Within DFT-r2SCAN, Ca2Ru12P7 (P-6) is found to have a bulk modulus of 221 GPa.
lutetium metaphosphate (LuP3O9) (Cc) was studied in r2SCAN, of the electrons alone, at long wavelengths, where its birefringence equals 0.024 and its refractive index equals 1.583.
Cs3TlAu6S5 (P31m) was studied in r2SCAN+rVV10 shifted to the HSE06 gap, where its refractive index at long wavelengths equals 2.27, its electronic permittivity equals 5.15, its refractive index at 589 nm equals 2.41, its birefringence at long wavelengths equals 0.186, its birefringence at 589 nm equals 0.230 and its Abbe number equals 12.
W (110) on top of rock salt-structured NaCl (001) was studied in r2SCAN+rVV10 (remark: this method failed a lab check: a work of adhesion's change between two substrates), where its work of separation equals 0.42 J/m², its work of adhesion (at most twice the metal's surface energy) equals 0.42 J/m² and its contact angle equals 153 degrees.
the interface of Al0.875Ga0.125As0.3125Sb0.6875 with In0.25Al0.625Ga0.125As, (110) orientation, at the in-plane lattice constant of InP was studied in HSE06 + spin-orbit coupling, where its electron barrier from the first layer into the second equals -0.235 eV, its hole barrier from the first layer into the second equals 0.551 eV, its calculated first layer's gap equals 1.157 eV and its calculated second layer's gap equals 1.473 eV.
AlF2 (Imma) was studied in DFT-r2SCAN, where its density equals 2.63 g/cm³, its energy above competing phases equals 190 meV/atom and its cohesive energy equals 5.03 eV/atom.
Hole transport in pyrite-type palladium pernitride was studied in HSE06 + spin-orbit coupling, where its Seebeck coefficient at 300 K (doping 1e+18 per cm³) equals 69 μV/K, its Seebeck coefficient at 300 K (doping 1e+19 per cm³) equals 304 μV/K, its Seebeck coefficient at 300 K (doping 1e+20 per cm³) equals 187 μV/K and its Seebeck coefficient at 300 K (doping 1e+21 per cm³) equals 67 μV/K.
Within DFT-r2SCAN, Hf3ZrO8 (P-1) is found to have an electron mass (at 12° from the normal to the bc plane) of 1.1 m_e, an electron mass (at 10° from c) of 1.4 m_e and an electron mass (at 13° from b) of 6.5 m_e.
Within r2SCAN+rVV10 shifted to the HSE06 gap, C14H14N2O6Sn (C2/c) is found to have an onset of direct absorption at 1 per μm of 4.24 eV, a calculated onset above band gap of 0.03 eV, an onset of direct absorption at 10 per μm of 4.27 eV, a direct absorption at 589 nm of 0.00 per μm and an efficiency of an ideal solar cell 0.5 μm thick by direct absorption of 0.0 %.
GaSbO3 (Pcca) was studied in DFT-r2SCAN, where its field gradient Vzz (Ga) equals -3.60 ×10²¹ V/m², its field gradient's asymmetry (Ga) equals 0.46, its quadrupole coupling size (Ga) equals 14.9 MHz, its highest NQR line (Ga) equals 7.71 MHz, its field gradient Vzz (Sb) equals -34.9 ×10²¹ V/m² and its field gradient's asymmetry (Sb) equals 0.31.
Within PET-OMat-S+D3(BJ) (machine-learned potential), Ca6SnO8 (Fm-3m) is found to have a lowest optical phonon at the zone centre (negative if imaginary) of 125.3 cm⁻¹, a mean lattice thermal conductivity at 300 K of 8.271 W/(m K) and a mean lattice thermal conductivity at 300 K with a single isotope of each element of 8.383 W/(m K).
ZrV2Te6 (C2/m) was studied in r2SCAN+rVV10, where its elastic constant (C11) equals 43.0 GPa, its elastic constant (C12) equals 22.1 GPa, its elastic constant (C13) equals 18.5 GPa, its elastic constant (C22) equals 70.5 GPa, its elastic constant (C23) equals 16.1 GPa and its elastic constant (C33) equals 63.5 GPa.